First-principles data

Li2PtSi3(10-12) in #194 was studied in r2SCAN meta-GGA, where its surface energy equals 1.06 J/m2.
Within r2SCAN+rVV10, the (102) surface of chalcopyrite BeSnAs2 in I-42d is found to have a surface energy of 1.01 J/m2.